Calculated properties

[r²SCAN] CsAg2AlF6 (R-3, no. 148): NN Al–F separation = 1.82 Å, NN Ag–F separation = 2.34 Å, NN Cs–F separation = 2.97 Å
[r²SCAN] HfZr2Pd4P4 (Pm): mean Bader basin volume V_Bader of Hf = 13.1 Å3, mean Bader basin volume V_Bader of Zr = 13.3 Å3, mean Bader basin volume V_Bader of Pd = 17.4 Å3, mean Bader basin volume V_Bader of P = 18.9 Å3
[r²SCAN] Hf3Ir2Si3 (Cmcm, no. 63): real dielectric function ε1(633 nm) = 7.5, optical dielectric constant (imaginary part, 633 nm) = 18
[r²SCAN] hexagonal Sc3In (P63/mmc, no. 194): L* = 75, a* coordinate in CIELAB color space = 2, b* value = 7, chroma C* = 7
[r²SCAN+rVV10] Li3LaAs2 (P-3m1, no. 164): bulk modulus K = 55 GPa
[r²SCAN] Tl3OsF8 (P63mc, no. 186): average Tl Bader charge = 0.89 e, average Os Bader charge = 2.72 e, average F Bader charge = -0.67 e
[r²SCAN] TlPd2S3 (R-3m, no. 166): ΔEf = -0.45 eV atom⁻¹
[r²SCAN+rVV10] Cs5AgAs2 (R-3m, no. 166): ΔEf = -0.49 eV atom⁻¹